formula, symmetry, theory, result
tetragonal MnYB, P4/nmm, r2SCAN+rVV10, cell volume (Z = 2) 99.36 Å³
AgLi3, Fm-3m, PBE, conventional cell volume 267.9 Å³; number of atoms in the cell 16
monoclinic ordered Sn₀.₅Si₀.₅O₂, Pc, SevenNet-0 (machine-learned potential), volume of the unit cell 223.5 Å³; number of atoms in the cell 12
W2Si3O12, Cccm, PBEsol, cell volume V (68 atoms) 852.0 Å³; volume per atom 12.53 Å³
TlPbBr3, I4/mcm, PBEsol, cell volume V (20 atoms) 730.0 Å³; volume per atom 36.50 Å³
tetragonal Sn₄AuPd, P4/mmm, SevenNet-l3i5 (machine-learned potential), volume of the conventional unit cell 149.5 Å³; number of atoms in the cell 6
orthorhombic Pd₅Ta, Cmmm, HSE06, unit cell volume (Z = 2) 181.7 Å³
trigonal Al₂O₃, P3₁21, PBEsol, unit cell volume (15 atoms) 183.4 Å³; volume per atom 12.23 Å³
rhombohedral CaBaNa₂Br₆, R3, r2SCAN+rVV10, unit cell volume (hexagonal axes) 981.3 Å³; number of formula units Z 3; volume per atom 32.71 Å³
InGaAlBAs3N, P1, r2SCAN, conventional cell volume 144.9 Å³; number of atoms in the cell 8
trigonal Mg₂CaAs₂, P-3m1, r2SCAN+rVV10, unit cell volume (5 atoms) 115.3 Å³
orthorhombic SnCdAsP, I2₁2₁2₁, r2SCAN, volume of the conventional unit cell 429.8 Å³; number of formula units Z 4